crystal  symmetry  functional  remark  result  observed
CeS2I2  P-1  r2SCAN+rVV10  -  energy above the hull (EAH) 12 meV/atom; E_coh 3.97 eV/atom; density 4.46 g cm⁻³; DFT+SOC formation energy -1.291 eV/atom  -
K4Ho3BiTe8  R-3m  r2SCAN+rVV10  4f levels left out  energy above the hull (EAH) 3 meV/atom; density 5.58 g cm⁻³; DFT+SOC formation energy -1.389 eV/atom  -
Be2FeF6  C2/c, #15  r2SCAN+U  -  energy above the hull (EAH) 26 meV/atom; density 3.00 g cm⁻³  -
Bi6Cr2O15  Ccc2, #37  r²SCAN  -  energy above the hull (EAH) 0.0 meV/atom; E_coh 4.31 eV/atom; density 7.22 g cm⁻³; DFT+SOC formation energy -1.442 eV/atom  -
K2HgZnF6  Fm-3m, #225  r²SCAN  -  energy above the hull (EAH) 25 meV/atom; E_coh 3.37 eV/atom; density 4.87 g cm⁻³; DFT+SOC formation energy -2.475 eV/atom  -
TlSr2PuBr8  P2/m, #10  r2SCAN+U  -  energy above the hull (EAH) 50 meV/atom; density 4.52 g cm⁻³  -
silica (SiO2)  I-42d, #122  r²SCAN  -  energy above the hull (EAH) 6 meV/atom; E_coh 6.47 eV/atom; density 2.23 g cm⁻³  SiO2 (amorphous, fused silica): density = 2.21 g/cm³ (298 K); SiO2 (phase not stated): cohesive energy = 6.25 eV per atom (from heats of formation and atomization)
alpha-tellurium monoiodide  P-1, #2  r2SCAN+rVV10  -  energy above the hull (EAH) 8 meV/atom; E_coh 2.06 eV/atom; density 5.42 g cm⁻³; DFT+SOC formation energy -0.078 eV/atom  density = 5.49 g/cm³ (α, single crystal), formation enthalpy = -7.91 kJ/mol (α, 298.15 K, e.m.f.)
K4BaU3O12  Im-3m, #229  r²SCAN  -  energy above the hull (EAH) 35 meV/atom; E_coh 5.79 eV/atom; density 5.80 g cm⁻³; DFT+SOC formation energy -3.028 eV/atom  -
NaSbBr2Cl4  P42/m, #84  r2SCAN+rVV10  -  energy above the hull (EAH) 0.0 meV/atom; E_coh 2.63 eV/atom; density 3.37 g cm⁻³; DFT+SOC formation energy -1.105 eV/atom  -
Cs3Ag(PO4)2  C2/m, #12  r²SCAN  -  energy above the hull (EAH) 0.0 meV/atom; E_coh 4.48 eV/atom; density 4.18 g cm⁻³  -
Zn(NH3)CO3  Pna21, #33  r2SCAN+rVV10  -  energy above the hull (EAH) 3 meV/atom; E_coh 4.38 eV/atom; density 2.59 g cm⁻³  -
KCuHfTe2S  Cmcm  r2SCAN+rVV10  -  energy above the hull (EAH) 28 meV/atom; E_coh 4.37 eV/atom; density 6.18 g cm⁻³; DFT+SOC formation energy -1.063 eV/atom  -
α-manganese selenide  -  r²SCAN  -  energy above the hull (EAH) 40 meV/atom; E_coh 3.78 eV/atom; density 5.58 g cm⁻³  cohesive energy = 680 kJ/mol, or 3.52 eV per atom (heats of formation), density = 5.55 g/cm³ (288 K)
LaTi4(PO4)6  P1  r2SCAN+U  -  energy above the hull (EAH) 7 meV/atom; density 3.30 g cm⁻³  -
SrV4O9  P4/n, #85  r2SCAN+U  -  energy above the hull (EAH) 17 meV/atom; density 3.89 g cm⁻³  -
C2H8N4O3  P21/c, #14  r2SCAN+rVV10  -  energy above the hull (EAH) 78 meV/atom; E_coh 4.24 eV/atom; density 1.62 g cm⁻³  -
Hg2SnCl6  C2/c, #15  r2SCAN+rVV10  -  energy above the hull (EAH) 58 meV/atom; E_coh 2.35 eV/atom; density 4.65 g cm⁻³; DFT+SOC formation energy -0.923 eV/atom  -
BaCu(SO4)2  P-1  r2SCAN+U  -  energy above the hull (EAH) 27 meV/atom; density 4.27 g cm⁻³  -
NaBiCuBr5  C2/c, #15  r2SCAN+rVV10  -  energy above the hull (EAH) 53 meV/atom; E_coh 2.80 eV/atom; density 4.69 g cm⁻³; DFT+SOC formation energy -0.854 eV/atom  -
TlNpSe2F  P21/m  r2SCAN+rVV10  -  energy above the hull (EAH) 123 meV/atom; E_coh 4.53 eV/atom; density 7.37 g cm⁻³; DFT+SOC formation energy -1.779 eV/atom  -
Ac6TcO12  R-3, #148  r²SCAN  -  energy above the hull (EAH) 28 meV/atom; E_coh 6.44 eV/atom; density 8.23 g cm⁻³; DFT+SOC formation energy -3.204 eV/atom  -
CdZn4Se5  R3m, #160  r²SCAN  -  energy above the hull (EAH) 17 meV/atom; E_coh 2.78 eV/atom; density 5.35 g cm⁻³  -
C10H12Cl4CoN2  P-1, #2  r2SCAN+rVV10  -  energy above the hull (EAH) 171 meV/atom; E_coh 4.59 eV/atom; density 1.70 g cm⁻³  -
BaZrSe2S  P4/mmm  r2SCAN+rVV10  -  energy above the hull (EAH) 75 meV/atom; E_coh 5.29 eV/atom; density 5.04 g cm⁻³  -
Cs3VOF5  I4mm, #107  r2SCAN+U  -  energy above the hull (EAH) 0.0 meV/atom; density 4.44 g cm⁻³  -
MgZnSe2  Pmc21  r2SCAN+rVV10  -  energy above the hull (EAH) 27 meV/atom; E_coh 3.35 eV/atom; density 4.24 g cm⁻³  -
CsIn2PuBr6  P1  r2SCAN+U  -  energy above the hull (EAH) 44 meV/atom; density 4.33 g cm⁻³  -
Rb4TlCu3F12  Im-3m, #229  r2SCAN+U  -  energy above the hull (EAH) 64 meV/atom; density 5.31 g cm⁻³; DFT+SOC formation energy -2.345 eV/atom  -
KAg2NpCl8  P-1, #2  r2SCAN+rVV10  -  energy above the hull (EAH) 49 meV/atom; E_coh 3.43 eV/atom; density 3.96 g cm⁻³; DFT+SOC formation energy -1.535 eV/atom  -
CuBe2Cl6  C2/c, #15  r2SCAN+rVV10  -  energy above the hull (EAH) 48 meV/atom; E_coh 3.56 eV/atom; density 2.50 g cm⁻³  -
Sr2CePuN4  P2/m, #10  r²SCAN  -  energy above the hull (EAH) 8 meV/atom; E_coh 5.10 eV/atom; density 7.59 g cm⁻³; DFT+SOC formation energy -1.376 eV/atom  -